Li$_8$ThTe$_6$ in R$\bar{3}$
functional: r2SCAN+rVV10
unit cell volume (hexagonal axes): 1145 Å³
number of formula units Z: 3
volume per atom: 25.44 Å³

WCrB$_2$ in I$\bar{4}$m2
functional: DFT (r2SCAN)
cell volume V: 152.0 Å³
number of formula units Z: 4

In5Sb in C2/m
functional: r2SCAN+rVV10
unit cell volume (Z = 2): 316.4 Å³

wurtzite HgS in P6$_3$mc
functional: PBE+D3(BJ)
unit cell volume: 104.0 Å³
number of formula units Z: 2

Mn$_4$Co$_4$C in I4/mmm
functional: DFT (r2SCAN)
unit cell volume: 203.0 Å³
number of formula units Z: 2

Ca4SSe3 in Cmmm
functional: DFT-PBEsol
volume of the unit cell: 392.4 Å³
number of formula units Z: 2

Sc$_5$NbZn$_4$ in P4/mmm
functional: DFT (r2SCAN)
volume of the unit cell: 188.9 Å³
number of formula units Z: 1
volume per atom: 18.89 Å³

BaSi2 in P4332
functional: PET-OMat-S (machine-learned potential)
unit cell volume (Z = 4): 310.5 Å³

K$_2$PdBr$_3$Cl in Amm2
functional: DFT (r2SCAN)
volume of the conventional unit cell: 456.9 Å³
number of formula units Z: 2

AlIn2Ga3As6 in P31m
functional: SCAN
unit cell volume (Z = 1): 293.9 Å³
volume per atom: 24.49 Å³

Li$_4$CuHgGe$_2$ in P$\bar{4}$m2
functional: r2SCAN+rVV10
unit cell volume: 115.6 Å³
number of atoms in the cell: 8

CdSnGeZnSe$_4$ in Pm
functional: DFT-PBEsol
volume of the conventional unit cell (8 atoms): 201.5 Å³

TaNb$_2$N$_3$ in R32
functional: DFT-PBE
cell volume V (hexagonal axes): 196.1 Å³
number of atoms in the cell: 18

CdPb in P-6m2
functional: revTPSS
unit cell volume (2 atoms): 52.42 Å³

SrPtZn in P4/nmm
functional: DFT (r2SCAN)
volume of the unit cell: 137.0 Å³
number of formula units Z: 2

NbSn in Pnma
functional: DFT (r2SCAN)
cell volume V: 173.2 Å³
number of atoms in the cell: 8

Mg$_3$CdO$_4$ in P4/nmm
functional: SOGGA
unit cell volume: 167.9 Å³
number of formula units Z: 2

Nb2GaC in R-3m
functional: hybrid DFT (HSE06)
unit cell volume (hexagonal axes, 12 atoms): 173.6 Å³
volume per atom: 14.46 Å³

Al$_2$O$_3$ in Cmc2$_1$
functional: DFT (r2SCAN)
unit cell volume: 262.8 Å³
number of formula units Z: 4

RhPt$_3$In in Cmcm
functional: DFT (r2SCAN)
cell volume (Z = 4): 315.0 Å³

CdSn$_3$S$_4$ in P4mm
functional: DFT (LDA)
volume of the conventional unit cell (8 atoms): 184.6 Å³

MgHgTe$_2$ in R3m
functional: r2SCAN+rVV10
cell volume V (hexagonal axes): 408.5 Å³
number of formula units Z: 3

RbIBr2 in R-3m
functional: DFT-PBEsol
unit cell volume (hexagonal axes): 438.1 Å³
number of formula units Z: 3

cubic BaZrO$_3$ in Pm$\bar{3}$m
functional: DFT-PBE
unit cell volume (Z = 1): 75.56 Å³

CaMg$_2$Ag$_4$ in I4/mmm
functional: DFT-PBEsol
volume of the conventional unit cell: 276.5 Å³
number of atoms in the cell: 14

C12H4Sb2Se2 in P-1
functional: r2SCAN+rVV10
conventional cell volume: 547.2 Å³
number of atoms in the cell: 40

cubic CsO$_4$Cl
functional: DFT (r2SCAN)
cell volume (24 atoms): 486.6 Å³
volume per atom: 20.28 Å³

In$_2$GaBP$_4$ in Pmm2
functional: hybrid DFT (HSE06)
unit cell volume: 162.3 Å³
number of atoms in the cell: 8

InGaSe$_2$ in P2$_1$/m
functional: hybrid DFT (HSE06)
volume of the unit cell: 257.1 Å³
number of formula units Z: 2

CuCrS2 in P-3m1
functional: DFT-PBE
conventional cell volume: 60.64 Å³
number of formula units Z: 1

La4O in Pm-3m
functional: r2SCAN+rVV10
conventional cell volume (5 atoms): 138.0 Å³
volume per atom: 27.60 Å³

NbCr$_7$ in I4/mmm
functional: DFT-PBEsol
cell volume: 191.3 Å³
number of atoms in the cell: 16